Computed values

Crystal & Space group & System & Theory & Remark & Result \\
\hline
ordered AlAs$_{0.5}$P$_{0.5}$ & #21 & - & r²SCAN & - & wavenumber of the lowest-lying optical phonon at the Brillouin zone centre (negative if imaginary) 107.5 cm-1; κ$_l$,avg (300 K) 43.70 W m⁻¹ K⁻¹; isotopically pure lattice thermal conductivity κ$_{pure}$ at 300 K, averaged over x, y and z 43.70 W m⁻¹ K⁻¹ \\
CoGeS & #14 & holes in the valence band & r2SCAN + spin-orbit coupling & The undoped crystal's own electrons and holes change the coefficient by 10 μV/K or more up to 10¹⁸ per cm³ at 300 K, up to 10²⁰ at 600 K and up to 10²⁰ at 900 K, and the second set's often at heavier doping and lower temperature too. Those values hang on the gap, and on giving electrons and holes the same relaxation time. r2SCAN usually makes a gap too narrow. HSE06 gives these bands a gap of 0.39 eV & S (900 K, doping 1e+18 cm⁻³) 100 μV/K; S (900 K, doping 1e+19 cm⁻³) 106 μV/K; S (900 K, doping 1e+20 cm⁻³) 150 μV/K; S (900 K, doping 1e+21 cm⁻³) 132 μV/K \\
CaBe2P2 & P-3m1 & at 600 K & r²SCAN & - & 50% quantile of the κ$_L$-weighted phonon frequency distribution for a 100 nm grain size 164 cm-1; 90% quantile of the κ$_L$-weighted phonon frequency distribution for a 100 nm grain size 276 cm-1 \\
TiPd$_5$ & #65 & - & r²SCAN & - & computed band-gap energy 0.0 eV \\
C$_8$H$_6$O$_5$Pb & #14 & - & HSE & - & computed band-gap energy 4.2 eV \\
amorphous Sn$_{0.3333}$O$_{0.6667}$ & - & substitutional aluminum impurity at the tin site, mean over sites, Fermi level at the valence band's top, against fcc Al and grey Sn & r²SCAN & the same calculation in HSE06 failed its lab check; a learned potential made the glass & formation energy of the 0 charge state -1.76 eV; formation energy of the -1 charge state -1.49 eV \\
SrAgSeBr & #166 & - & HSE & - & computed E$_g$^dir 2.49 eV; computed SOC-corrected band gap 2.40 eV \\
cubic Mg$_2$Ge (111)/cubic PbSe (111) junction & - & - & r2SCAN+rVV10 & - & W$_{sep}$ 0.859 J/m^2; shortest interatomic distance across the interface 2.64 angstrom; interfacial dipole -0.389 eV \\
In3BiTe & P21/m & (10-1) surface, ending in In over Te & r2SCAN+rVV10 & - & direction-averaged surface stress (tensile positive) 0.1 N/m \\
CsLiF2 & C2/c & - & HSE & - & computed E$_g$^dir 8.59 eV; computed SOC-corrected band gap 8.55 eV \\
TiRhPdCu & #47 & - & r²SCAN & - & reflectivity (450 nm) 68 %; reflectivity (550 nm) 68 %; reflectivity (633 nm) 67 %; reflectivity (650 nm) 66 % \\
Zr2VAl & P4/mmm & - & r2SCAN + spin-orbit coupling & - & local orbital moment on V for spin quantisation along the c axis -0.038 μ_B; orbital contribution to the V magnetic moment with spins oriented along the a axis -0.035 μ_B \\